Simulation summary

When HfTa2Te6 in C2/m, monoclinic is calculated with r2SCAN+rVV10, the elastic constant (C44) is 27.1 GPa, the elastic constant (C55) is 16.7 GPa, the elastic constant (C66) is 23.0 GPa and the elastic constant (C35) is 13.9 GPa.
When antiperovskite Ni3ZnC is calculated with r2SCAN, the elastic constant (C11) is 375 GPa, the elastic constant (C12) is 134 GPa and the elastic constant (C44) is 38.2 GPa.
When Mg5Cu4Zn in P4/mmm is calculated with r2SCAN, the elastic constant (C11) is 95.5 GPa, the elastic constant (C12) is 63.0 GPa, the elastic constant (C13) is 59.8 GPa, the elastic constant (C33) is 94.9 GPa, the elastic constant (C44) is 68.8 GPa and the elastic constant (C66) is 69.8 GPa.
We ran r2SCAN on Na6Be8O11 in P-1 and found that its elastic constant (C11) is 113 GPa, its elastic constant (C12) is 44.1 GPa, its elastic constant (C13) is 50.9 GPa, its elastic constant (C22) is 182 GPa, its elastic constant (C23) is 42.7 GPa and its elastic constant (C33) is 154 GPa.
When ScOBr in Pmmn, orthorhombic is calculated with r2SCAN+rVV10, the elastic constant (C11) is 147 GPa, the elastic constant (C12) is 41.6 GPa, the elastic constant (C13) is 12.2 GPa, the elastic constant (C22) is 134 GPa, the elastic constant (C23) is 13.4 GPa and the elastic constant (C33) is 32.8 GPa.
When C2H5Cl in P21/c is calculated with r2SCAN+rVV10, the elastic constant (C11) is 15.4 GPa, the elastic constant (C12) is 6.5 GPa, the elastic constant (C13) is 5.8 GPa, the elastic constant (C22) is 17.6 GPa, the elastic constant (C23) is 5.3 GPa and the elastic constant (C33) is 13.9 GPa.
We ran r2SCAN on Zr3NiPt2ZnIn2 in Amm2, orthorhombic and found that its elastic constant (C11) is 196 GPa, its elastic constant (C12) is 105 GPa, its elastic constant (C13) is 118 GPa, its elastic constant (C22) is 243 GPa, its elastic constant (C23) is 100 GPa and its elastic constant (C33) is 244 GPa.
When V2S3 in P2_1/c, monoclinic is calculated with r2SCAN, the elastic constant (C12) is 19.6 GPa, the elastic constant (C13) is 41.4 GPa, the elastic constant (C22) is 155 GPa, the elastic constant (C23) is 42.4 GPa and the elastic constant (C33) is 139 GPa.
We ran r2SCAN+rVV10 on C4H7CdIN2OS2 in P2_1/c, monoclinic and found that its elastic constant (C46) is 0.1 GPa.
When CaIr2Si2 in P4/nmm, tetragonal is calculated with r2SCAN, the elastic constant (C11) is 233 GPa, the elastic constant (C12) is 140 GPa, the elastic constant (C13) is 130 GPa, the elastic constant (C33) is 222 GPa, the elastic constant (C44) is 54.1 GPa and the elastic constant (C66) is 79.5 GPa.
When Sc4MgHf in P4/mmm, tetragonal is calculated with r2SCAN, the elastic constant (C11) is 122 GPa, the elastic constant (C12) is 11.2 GPa, the elastic constant (C13) is 47.5 GPa, the elastic constant (C33) is 81.8 GPa, the elastic constant (C44) is 52.7 GPa and the elastic constant (C66) is 21.1 GPa.
When pyrochlore FeF3 is calculated with r2SCAN+U, the elastic constant (C11) is 99.1 GPa, the elastic constant (C12) is 38.8 GPa and the elastic constant (C44) is 45.2 GPa.
We ran r2SCAN+rVV10 on alpha-ZrMo2O8 and found that its elastic constant (C11) is 93.0 GPa, its elastic constant (C12) is 39.9 GPa, its elastic constant (C13) is 21.6 GPa, its elastic constant (C33) is 27.9 GPa, its elastic constant (C44) is 14.6 GPa and its elastic constant (C15) is -2.2 GPa.
We ran r2SCAN on KCuO2 in Cmcm and found that its elastic constant (C44) is 24.2 GPa, its elastic constant (C55) is 9.2 GPa and its elastic constant (C66) is 9.4 GPa.
When K2CuNbSe4 in Fddd, orthorhombic is calculated with r2SCAN+rVV10, the elastic constant (C44) is 4.5 GPa, the elastic constant (C55) is 6.3 GPa and the elastic constant (C66) is 13.3 GPa.
When ThB4O8 in C2/c, monoclinic is calculated with r2SCAN, the elastic constant (C44) is 129 GPa, the elastic constant (C55) is 167 GPa, the elastic constant (C66) is 99.1 GPa, the elastic constant (C15) is 4.0 GPa, the elastic constant (C25) is 11.3 GPa and the elastic constant (C35) is 25.9 GPa.
We ran r2SCAN on BaGa4O7 in P6_3/m, hexagonal and found that its elastic constant (C11) is 250 GPa, its elastic constant (C12) is 121 GPa, its elastic constant (C13) is 82.9 GPa, its elastic constant (C33) is 276 GPa and its elastic constant (C44) is 64.6 GPa.
We ran r2SCAN on Ba5(BO3)3Cl in C222_1, orthorhombic and found that its elastic constant (C44) is 21.8 GPa, its elastic constant (C55) is 24.6 GPa and its elastic constant (C66) is 18.1 GPa.
When AsP3 in Pm, monoclinic is calculated with r2SCAN+rVV10, the elastic constant (C44) is 6.3 GPa, the elastic constant (C55) is 11.0 GPa, the elastic constant (C66) is 48.9 GPa, the elastic constant (C15) is 0.9 GPa, the elastic constant (C25) is 3.9 GPa and the elastic constant (C35) is -1.9 GPa.
When AgVTeO5 in P21/c is calculated with r2SCAN, the elastic constant (C11) is 71.4 GPa, the elastic constant (C12) is 33.0 GPa, the elastic constant (C13) is 57.2 GPa, the elastic constant (C22) is 47.2 GPa, the elastic constant (C23) is 28.5 GPa and the elastic constant (C33) is 107 GPa.
We ran r2SCAN on Mn2Al in Cmcm, orthorhombic and found that its elastic constant (C44) is 91.6 GPa, its elastic constant (C55) is 98.5 GPa and its elastic constant (C66) is 97.3 GPa.
We ran r2SCAN on Hf8N5 in P-4m2, tetragonal and found that its elastic constant (C11) is 314 GPa, its elastic constant (C12) is 214 GPa, its elastic constant (C13) is 132 GPa, its elastic constant (C33) is 338 GPa, its elastic constant (C44) is 125 GPa and its elastic constant (C66) is 77.9 GPa.
When C8H20NiO8 in P-1, triclinic is calculated with r2SCAN+rVV10, the elastic constant (C45) is 20.2 GPa, the elastic constant (C46) is 16.2 GPa and the elastic constant (C56) is 15.3 GPa.
We ran r2SCAN on TiCr2Pt9 in P4/mmm, tetragonal and found that its elastic constant (C11) is 349 GPa, its elastic constant (C12) is 193 GPa, its elastic constant (C13) is 189 GPa, its elastic constant (C33) is 348 GPa, its elastic constant (C44) is 112 GPa and its elastic constant (C66) is 119 GPa.
We ran r2SCAN on Ti8C4Bi in C2/m, monoclinic and found that its elastic constant (C44) is 79.3 GPa, its elastic constant (C55) is 49.3 GPa, its elastic constant (C66) is 88.1 GPa, its elastic constant (C15) is 13.3 GPa, its elastic constant (C25) is 17.4 GPa and its elastic constant (C35) is -27.7 GPa.
We ran r2SCAN+rVV10 on C4H9NaO7 in P-1, triclinic and found that its elastic constant (C24) is 1.2 GPa, its elastic constant (C25) is 2.3 GPa, its elastic constant (C26) is 2.3 GPa, its elastic constant (C34) is -0.7 GPa, its elastic constant (C35) is 5.6 GPa and its elastic constant (C36) is 1.0 GPa.
When ZrAs2O7 in P2_1/c, monoclinic is calculated with r2SCAN, the elastic constant (C46) is 10.3 GPa.
When Ti3MnRu4 in P4/mmm, tetragonal is calculated with r2SCAN, the elastic constant (C11) is 404 GPa, the elastic constant (C12) is 129 GPa, the elastic constant (C13) is 125 GPa, the elastic constant (C33) is 368 GPa, the elastic constant (C44) is 93.8 GPa and the elastic constant (C66) is 99.9 GPa.
When La3Mg3Al8 in Immm, orthorhombic is calculated with r2SCAN, the elastic constant (C11) is 130 GPa, the elastic constant (C12) is 52.9 GPa, the elastic constant (C13) is 27.5 GPa, the elastic constant (C22) is 90.7 GPa, the elastic constant (C23) is 45.8 GPa and the elastic constant (C33) is 101 GPa.
We ran r2SCAN+rVV10 on NiPS3 in C2/m, monoclinic and found that its elastic constant (C11) is 156 GPa, its elastic constant (C12) is 38.6 GPa, its elastic constant (C13) is 7.0 GPa, its elastic constant (C22) is 156 GPa, its elastic constant (C23) is 7.5 GPa and its elastic constant (C33) is 37.7 GPa.
Measurements on RbF (Fm-3m) find a C11 of 57 GPa (rock salt, single crystal), a C12 of 12.5 GPa (rock salt, single crystal) and a C44 of 9.3 GPa (295 K). We ran r2SCAN on rock-salt RbF in Fm-3m and found that its elastic constant (C11) is 65.1 GPa, its elastic constant (C12) is 13.1 GPa and its elastic constant (C44) is 9.2 GPa.
When Co7Ge in Pmm2, orthorhombic is calculated with r2SCAN, the elastic constant (C44) is 65.1 GPa, the elastic constant (C55) is 83.0 GPa and the elastic constant (C66) is 72.2 GPa.